[MACE-MPA-0 (machine-learned potential)] Ga₂Al₂P₃Sb (space group R3m, #160): E_f = -0.38 eV atom⁻¹
[LDA] Mg₃HfTi₂Ir₃Al₃ (space group Imm2, #44) (remark: doubtful: it includes the strain energy of another functional's geometry): E_f = -0.67 eV atom⁻¹